| Compound | Space group | System | Method | Remark | Result |
|---|---|---|---|---|---|
| Co5PtS8 | F-43m | - | DFT-r2SCAN | - | vibrational contribution to the entropy at 50 K 20 J/(mol K); vibrational contribution to the entropy at 100 K 78 J/(mol K); vibrational contribution to the entropy at 200 K 218 J/(mol K); vibrational contribution to the entropy at 298 K 332 J/(mol K); vibrational contribution to the entropy at 600 K 559 J/(mol K); vibrational contribution to the entropy at 1000 K 732 J/(mol K) |
| cubic WMnRu2 | #225 | - | DFT-r2SCAN | - | distance to the convex hull 0.0 meV atom⁻¹; E_coh 6.08 eV atom⁻¹; DOS at EF 0.24 per eV per atom; bare electronic specific heat coefficient γ 2.24 mJ/(mol K²); ρ 12.77 g/cm3; heat of formation with spin-orbit effects included -0.128 eV atom⁻¹ |
| Pt3Sn with Ga on 1 of 5 Sn sites | - | - | DFT-r2SCAN | - | volume change vs. the unreacted elements -10.6 %; ΔfH -0.435 eV/atom; energy above the convex hull of competing phases 0.00061 eV/atom |
| tetragonal Al2WN4 | #122 | - | r²SCAN, quasi-harmonic to first order, at constant pressure, with the electrons' part, if any | - | heat capacity at constant pressure at 300 K (r2SCAN) 112.7 J/(mol K) |
| hexagonal CeNiBiH2 | #194 | - | DFT-r2SCAN | - | distance to the convex hull 11 meV atom⁻¹; E_coh 3.68 eV atom⁻¹; DOS at EF 0.17 per eV per atom; bare electronic specific heat coefficient γ 2.00 mJ/(mol K²); ρ 9.03 g/cm3; heat of formation with spin-orbit effects included -0.544 eV atom⁻¹ |
| orthorhombic TiIn | #51 | - | DFT-r2SCAN | - | distance to the convex hull 42 meV atom⁻¹; E_coh 3.76 eV atom⁻¹; DOS at EF 0.49 per eV per atom; bare electronic specific heat coefficient γ 2.32 mJ/(mol K²); ρ 6.94 g/cm3 |
| trigonal MoNiP8 | #163 | - | DFT-r2SCAN | - | heat capacity at constant volume (50 K) 17 J/(mol K); heat capacity at constant volume (100 K) 81 J/(mol K); heat capacity at constant volume (200 K) 172 J/(mol K); heat capacity at constant volume (298 K) 209 J/(mol K); heat capacity at constant volume (600 K) 238 J/(mol K); heat capacity at constant volume (1000 K) 245 J/(mol K) |
| monoclinic RhCuO3 | #12 | with the lattice vectors of CoCuO3 | PBEsol+DMFT | - | linear specific heat coefficient γ 11.275 mJ/(mol K²) |
| trigonal Rh2Au | #164 | - | PBEsol+DMFT | - | linear specific heat coefficient γ 11.229 mJ/(mol K²) |
| Mg–Ca–Zr glass (45 at.% Mg, 36 at.% Ca and 19 at.% Zr) | - | - | DFT-r2SCAN | a learned potential made the glass; the alloy has partly unmixed | vibrational entropy (300 K) 4.55 k_B per atom; vibrational zero-point energy 26.6 meV atom⁻¹ |
| CrSi | P4/nmm | - | PBEsol+DMFT | - | linear specific heat coefficient γ 2.034 mJ/(mol K²) |
| tetragonal TiNi2Cu | #123 | - | PBEsol+DMFT | - | linear specific heat coefficient γ 4.228 mJ/(mol K²) |
| Ni7Pd | P-6m2 | - | DFT-r2SCAN | - | distance to the convex hull 84 meV atom⁻¹; E_coh 4.50 eV atom⁻¹; DOS at EF 1.37 per eV per atom; bare electronic specific heat coefficient γ 25.84 mJ/(mol K²); ρ 9.59 g/cm3 |
| Ca2Mo3O8 | P63mc | - | r²SCAN+U | - | vibrational contribution to the entropy at 50 K 16 J/(mol K); vibrational contribution to the entropy at 100 K 56 J/(mol K); vibrational contribution to the entropy at 200 K 155 J/(mol K); vibrational contribution to the entropy at 298 K 243 J/(mol K); vibrational contribution to the entropy at 600 K 439 J/(mol K); vibrational contribution to the entropy at 1000 K 597 J/(mol K) |
| CaPd2Zn3 | P6/mmm | - | DFT-r2SCAN | - | distance to the convex hull 0.0 meV atom⁻¹; E_coh 3.05 eV atom⁻¹; DOS at EF 0.39 per eV per atom; bare electronic specific heat coefficient γ 5.58 mJ/(mol K²); ρ 7.20 g/cm3 |
| Ga2TaSbO8 | Cmmm | - | DFT-r2SCAN | - | heat capacity at constant volume (50 K) 26 J/(mol K); heat capacity at constant volume (100 K) 80 J/(mol K); heat capacity at constant volume (200 K) 169 J/(mol K); heat capacity at constant volume (298 K) 220 J/(mol K); heat capacity at constant volume (600 K) 274 J/(mol K); heat capacity at constant volume (1000 K) 289 J/(mol K) |